Computed values

IrO8Ru3 (Immm) was studied in r2SCAN, where its absorption of a small sphere in water (400 to 700 nm) equals 20 μm²/μm³ and its absorption of a small sphere in water (700 to 1350 nm) equals 9.1 μm²/μm³.
La4RuZn2 (C2/m) was studied in r2SCAN, where its absorption of a small sphere in water (400 to 700 nm) equals 17 μm²/μm³ and its absorption of a small sphere in water (700 to 1350 nm) equals 5.0 μm²/μm³.
ordered Zr0.5Ti0.5Fe2 (F-43m) was studied in r2SCAN, where its absorption of a small sphere in water (400 to 700 nm) equals 13 μm²/μm³ and its absorption of a small sphere in water (700 to 1350 nm) equals 3.4 μm²/μm³.
Within r2SCAN, Sr2NiPdN (P4/mmm) is found to have an absorption of a small sphere in water (400 to 700 nm) of 23 μm²/μm³ and an absorption of a small sphere in water (700 to 1350 nm) of 4.7 μm²/μm³.